In7NP6 (I-4m2) by GFN1-xTB (tight binding) -> cell volume V 704.5 Å³, number of atoms in the cell 28
yttrium hafnium tantalum oxide YHfTaO6 (P42nm, No. 102) by GGA-PBEsol -> cell volume V 231.0 Å³, number of formula units Z 2